Simulation summary

r²SCAN+U predicts that monoclinic Li2MnNpCl8 in P2/m has a sizes of spin moments (with spin-orbit coupling, Mn) of 4.45 μB and a sizes of spin moments (with spin-orbit coupling, Np) of 2.72 μB. r²SCAN predicts that hexagonal Sc3RhAl3Sn2 in P-62m has a field gradient Vzz (Sc) of -1.14 ×10²¹ V/m², a field gradient's asymmetry (Sc) of 0.91, a quadrupole coupling size (Sc) of 6.06 MHz, a highest NQR line (Sc) of 1.18 MHz, a field gradient Vzz (Rh) of 0.73 ×10²¹ V/m² and a field gradient's asymmetry (Rh) of 0.00. vdW-DF2 predicts that Zn-site In in monoclinic BaSr2Zn in C2/m (1 of 8 replaced) has a density of states within about 0.4 eV of the Fermi level of 1.056 states/eV per atom. r²SCAN+rVV10 gives CsAu(100) with a Te(10-10) overlayer a work of separation of 0.77 J/m², a shortest distance across of 2.58 Å and an interface dipole of 0.48 eV. HSE predicts that hexagonal ordered W0.25Mo0.75S2(0001) surface in P-6m2 (terminated by S over Mo, S, S and W, from the bulk band edges) has a surface electron affinity of 4.23 eV. HISS+SOC gives tetragonal Ag2HgSiS4 in I-42m a volume of 22.2 Å³/atom. r²SCAN+rVV10 gives Sn(100) in contact with ZrN(001) a work of separation of 1.60 J/m², a work of adhesion (at most twice the metal's surface energy) of 1.19 J/m², a contact angle of 0 degrees and a spacing of 2.75 Å. an optimally tuned hybrid with spin-orbit coupling predicts that CdAl4Sb4S in R3m has a computed band gap of 1.42 eV. r²SCAN gives monoclinic SbNSe in P2_1/c a r2SCAN gap without the coupling of 1.44 eV. r²SCAN + SOC predicts that p-type carriers in orthorhombic Cu2SiS3 in Imm2 (remark: The undoped crystal's own electrons and holes change the coefficient by 10 μV/K or more up to 10¹⁹ per cm³ at 600 K and up to 10²⁰ at 900 K, and the second set's often at heavier doping and lower temperature too. Those values, of which some even have their sign reversed, hang on the gap, and on giving electrons and holes the same relaxation time. r2SCAN usually makes a gap too narrow. HSE06 gives these bands a gap of 1.14 eV) has a highest power factor over relaxation time (300 K) of 12 ×10¹⁰ W/(m K² s), a highest power factor over relaxation time (600 K) of 21 ×10¹⁰ W/(m K² s) and a highest power factor over relaxation time (900 K) of 29 ×10¹⁰ W/(m K² s). HSE predicts that CdIn2GeN4 in Pmn21 has a computed least direct gap of 1.42 eV. r²SCAN predicts that GdB2C2 in P4/mbm has a permittivity at 633 nm (ε1) of 0.07 and a permittivity at 633 nm (ε2) of 5.9. r²SCAN gives ScPdAu6 in C2/m a volume of 17.4 Å³/atom. r²SCAN+U predicts that tetragonal MgCdMnCl6 in P4_2nm has a nearest neighbours (Mg–Cl) of 2.50 Å, a nearest neighbours (Mn–Cl) of 2.53 Å and a nearest neighbours (Cd–Cl) of 2.62 Å. SG4 predicts that monoclinic Rh3Cu7 in C2/m has a density of states within about 0.2 eV of the Fermi level of 0.962 states/eV per atom. r²SCAN+U+rVV10 predicts that trigonal Rb3NaMn2Br8 in P-3m1 has a Neel temperature of 0.82 K, a mean field temperature of 2.8 K, a Curie Weiss temperature of -8.3 K and a magnon bandwidth of 0.48 meV.